Calculations on cesium tetrafluoroaurate in P4/mmm, no. 123 with r²SCAN yield a volume per atom of 19.6 Å³/atom.

With r2SCAN+SOC, we obtain for MgMnAlS4 in Imma, no. 74 a magnetic polarization J (spin only) of 0.35 T.

With PET-OMat-S (machine-learned potential), we obtain for WSeTe in P1 (remark: doubtful: it includes the strain energy of another functional's geometry) a formation energy of -0.26 eV/atom.

With HSE, we obtain for a substitutional Pb impurity at the In site (site 1 of 5) in In5GaP4Sb2 in Pm, no. 6 (1 in every 10 substituted) a calculated energy gap between occupied and unoccupied states of 0.000 eV.

With GFN1-xTB (tight binding), we obtain for C in Fd-3m (+1.12% shear strain between [001] and [110]) a wavenumber of the lowest-lying optical phonon at the Brillouin zone centre (negative if imaginary) of 1309 cm-1.

With GFN1-xTB (tight binding), we obtain for Nb8Hf in I4/mmm a wavenumber of the lowest-lying optical phonon at the Brillouin zone centre (negative if imaginary) of 53.90 cm-1.

With MACE-MPA-0 (machine-learned potential), we obtain for Mg3HgO4 in Imm2, no. 44 (remark: without LO-TO splitting) a maximum zone-center phonon frequency (no LO-TO splitting) of 548 cm-1.

When FeF2 (P42/mnm) is measured, the ordered moment is 4 μB (for Fe, 23 K). Calculations on rutile-type iron(II) fluoride with r²SCAN yield a spin contribution to the Fe magnetic moment of 3.39 Bohr magnetons.

With MACE-MPA-0 (machine-learned potential), we obtain for BeCuAgGeTe4 in I-4, no. 82 a wavenumber of the lowest-lying optical phonon at the Brillouin zone centre (negative if imaginary) of 47.25 cm-1.

Calculations on Cs2Na2TiTe4 in C222, no. 21 with HSE yield a formation energy of -1.09 eV/atom.

With r2SCAN+rVV10, we obtain for C6H20N6O8Pt in P-1, no. 2 a distance between the nearest oxygen and hydrogen atoms of 1.00 Å, a distance between the nearest nitrogen and hydrogen atoms of 1.02 Å, a distance between the nearest carbon and hydrogen atoms of 1.09 Å, a distance between the nearest oxygen and nitrogen atoms of 1.24 Å, a distance between the nearest carbon and nitrogen atoms of 1.29 Å and a distance between the nearest platinum and nitrogen atoms of 2.01 Å.

With r²SCAN, we obtain for Zr4FeAg in P4/mcc a modulus of elasticity in shear of 22.3 GPa, a modulus of elasticity of 62.2 GPa, a negative ratio of transverse to axial strain of 0.40, a mass density of 7.24 g/cm3, a bulk modulus −V(∂P/∂V) of 99.7 GPa and a universal anisotropy factor AU of 1.7.